DFT results

Calculations on intermetallic FeCuAl (space group P4/nmm) with PBEsol+DMFT yield a largest persistent d-electron local moment in the paramagnet of 1.318 Bohr magnetons, a maximum equal-time d-shell moment of 2.103 Bohr magnetons and a quasiparticle mass enhancement 1/Z of 3.090.

With PBEsol+DMFT, we obtain for nickel silver oxide (NiAg3O6) (space group Cmmm) a largest persistent d-electron local moment in the paramagnet of 1.145 Bohr magnetons and a maximum equal-time d-shell moment of 1.460 Bohr magnetons.

Calculations on SrNi2Si2N (space group I4/mmm) (+1% [100] uniaxial strain) with PBEsol+DMFT yield a largest persistent d-electron local moment in the paramagnet of 0.043 Bohr magnetons, a maximum equal-time d-shell moment of 0.974 Bohr magnetons and a quasiparticle mass enhancement 1/Z of 1.166.

Calculations on an ultrathin sheet of niobium cobalt telluride (NbCo2Te3) (space group P2_1/m) (1-layer) with PBEsol+DMFT yield a largest persistent d-electron local moment in the paramagnet of 1.070 Bohr magnetons, a maximum equal-time d-shell moment of 1.752 Bohr magnetons and a quasiparticle mass enhancement 1/Z of 2.166.

With PBEsol+DMFT, we obtain for silver copper gallium selenide (AgCu2GaSe4) (space group I-42m) a largest persistent d-electron local moment in the paramagnet of 0.006 Bohr magnetons, a maximum equal-time d-shell moment of 0.268 Bohr magnetons and a quasiparticle mass enhancement 1/Z of 1.000.

Calculations on Ti2Co3Ni2Al3 (space group P4mm) (+1.5% uniaxial strain along [100]) with PBEsol+DMFT yield a largest persistent d-electron local moment in the paramagnet of 0.361 Bohr magnetons, a maximum equal-time d-shell moment of 1.628 Bohr magnetons and a quasiparticle mass enhancement 1/Z of 1.403.

With PBEsol+DMFT, we obtain for the intermetallic Zr6Ru5Pd(001) surface (space group Immm) (6.9 Å thick) a largest persistent d-electron local moment in the paramagnet of 0.072 Bohr magnetons, a maximum equal-time d-shell moment of 1.494 Bohr magnetons and a quasiparticle mass enhancement 1/Z of 1.061.

Calculations on ordered Hf0.8Ti0.2Zn (space group P4/mmm) with PBEsol+DMFT yield a largest persistent d-electron local moment in the paramagnet of 0.192 Bohr magnetons, a maximum equal-time d-shell moment of 1.739 Bohr magnetons and a quasiparticle mass enhancement 1/Z of 1.085.